{"compound": "MgMn6Sn6", "space_group": "P6/mmm", "method": "r²SCAN", "hull distance [meV per atom]": 25, "cohesive energy [eV per atom]": 3.18, "DOS at E_F [per eV per atom]": 0.41, "unenhanced Sommerfeld coefficient γ [mJ/(mol K²)]": 12.6, "crystallographic density D_x [g/cm3]": 7.14, "SOC-corrected formation energy [eV per atom]": -0.052}
{"compound": "Y4Ni2InGe4", "space_group": "C2/m", "method": "r²SCAN", "hull distance [meV per atom]": 0.0, "cohesive energy [eV per atom]": 4.83, "DOS at E_F [per eV per atom]": 0.30, "unenhanced Sommerfeld coefficient γ [mJ/(mol K²)]": 7.8, "crystallographic density D_x [g/cm3]": 6.69}
{"compound": "Ti2CAs", "space_group": "P63/mmc", "method": "PBEsol+DMFT", "γ [mJ/(mol K²)]": 6.360}
{"compound": "Ru6Si", "space_group": "Cmcm", "method": "PET-MAD, harmonic, on a structure that the potential relaxed and DFT didn't", "upper edge divided by lower edge of the lowest-frequency gap in the phonon spectrum computed with a machine-learning force field (1 without a gap)": 1, "zero-point vibrational energy (ZPVE) from a machine-learning interatomic potential [meV per atom]": 36.9, "vibrational contribution to the entropy at T = 298 K (ML potential) [J/(mol K)]": 199.5}
{"compound": "Ge2PtRb", "space_group": "Cmcm", "method": "r²SCAN", "hull distance [meV per atom]": 16, "cohesive energy [eV per atom]": 3.92, "DOS at E_F [per eV per atom]": 0.37, "unenhanced Sommerfeld coefficient γ [mJ/(mol K²)]": 3.52, "crystallographic density D_x [g/cm3]": 7.10, "SOC-corrected formation energy [eV per atom]": -0.361}
{"compound": "RhSn", "space_group": "P6_3/mmc", "method": "r²SCAN", "hull distance [meV per atom]": 11, "cohesive energy [eV per atom]": 4.83, "DOS at E_F [per eV per atom]": 0.36, "unenhanced Sommerfeld coefficient γ [mJ/(mol K²)]": 1.68, "crystallographic density D_x [g/cm3]": 9.66, "SOC-corrected formation energy [eV per atom]": -0.473}
{"compound": "NiAs-type CoS", "method": "r²SCAN", "hull distance [meV per atom]": 139, "cohesive energy [eV per atom]": 4.21, "DOS at E_F [per eV per atom]": 0.52, "unenhanced Sommerfeld coefficient γ [mJ/(mol K²)]": 2.46, "crystallographic density D_x [g/cm3]": 5.78, "expt.": "cohesive energy 4.1 eV per atom, density 5.45 g/cm³ (sulfur-rich CoS1+x, x = 0.04-0.13)"}
{"compound": "AlGeLa2", "space_group": "P2_1/m", "method": "r²SCAN", "hull distance [meV per atom]": 34, "cohesive energy [eV per atom]": 4.58, "DOS at E_F [per eV per atom]": 0.37, "unenhanced Sommerfeld coefficient γ [mJ/(mol K²)]": 3.44, "crystallographic density D_x [g/cm3]": 5.55}
{"compound": "Ti2CN4", "space_group": "P-3m1", "method": "r²SCAN", "entropy S at T = 298.15 K [J/(mol K)]": 104.93}
{"compound": "Al5CoNi4", "space_group": "P3m1", "system": "at 2 gigapascals", "method": "PBEsol+DMFT", "γ [mJ/(mol K²)]": 22.58}
{"compound": "HfIn5Ru", "space_group": "P4/mmm", "method": "PBEsol+DMFT", "γ [mJ/(mol K²)]": 7.658}
{"compound": "Ce3PbSe8Tl3", "space_group": "R-3m", "method": "r2SCAN+rVV10", "hull distance [meV per atom]": 67, "cohesive energy [eV per atom]": 4.30, "DOS at E_F [per eV per atom]": 0.75, "unenhanced Sommerfeld coefficient γ [mJ/(mol K²)]": 26.4, "crystallographic density D_x [g/cm3]": 6.58, "SOC-corrected formation energy [eV per atom]": -1.269}